First-principles data

When monoclinic MnPdAs (space group P21/m, No. 11) is calculated with r2SCAN, the magnetic moment per atom is 0.00 μ_B/atom. When monoclinic Ag3(AsO4)2 (space group P21/c, No. 14) is calculated with r2SCAN, the magnetic moment per atom is 0.08 μ_B/atom. When cubic CdPo (cadmium polonide) (space group F-43m, No. 216) is calculated with HSE06+D3, the magnetic moment per atom is 0.00 μ_B/atom. When tetragonal Sc5CoPd4 (space group P4/mmm, No. 123) is calculated with r2SCAN, the magnetic moment per atom is 0.05 μ_B/atom. We ran r²SCAN+rVV10 on Mo4Rh8Co3Ir (space group Cm) and found that its magnetic moment per atom is 0.29 μ_B/atom. We ran r²SCAN+rVV10 on tetragonal Ca4In2O (space group I41/amd, No. 141) and found that its magnetic moment per atom is 0.00 μ_B/atom. We ran HSE06 on orthorhombic CaNb2O6 (calcium metaniobate) (space group Pbcn, No. 60) and found that its magnetic moment per atom is 0.00 μ_B/atom. We ran r2SCAN on hexagonal Hf3ZrN4 (space group P-6m2, No. 187) and found that its magnetic moment per atom is 0.00 μ_B/atom. We ran r2SCAN on Ge10Si3O26 (space group P42/mnm) and found that its magnetic moment per atom is 0.00 μ_B/atom. We ran PBEsol on rhombohedral Ba2LaRuO6 (space group R-3, No. 148) (+1.6% axial strain along [1-100] at fixed cross-section) and found that its magnetic moment per atom is 0.30 μ_B/atom. We ran r²SCAN+rVV10 on Au2Sb2TeSe (space group Cc) and found that its magnetic moment per atom is 0.00 μ_B/atom. When orthorhombic PbPdO2 (lead palladium oxide) (space group Imma, No. 74) is calculated with r2SCAN, the magnetic moment per atom is 0.00 μ_B/atom. We ran r²SCAN+U+rVV10 on Fr2LiMoI6 (space group Fm-3m) and found that its magnetic moment per atom is 0.00 μ_B/atom. We ran r2SCAN on tetragonal Ti5InBi2 (space group I4/mcm, No. 140) and found that its magnetic moment per atom is 0.00 μ_B/atom. When orthorhombic GeOS (space group I212121, No. 24) is calculated with r2SCAN, the magnetic moment per atom is 0.00 μ_B/atom. When monoclinic Pd3PtNi6 (space group Pm, No. 6) (Pm atomic arrangement with 54% mixed pairs) is calculated with r²SCAN+rVV10, the magnetic moment per atom is 0.62 μ_B/atom.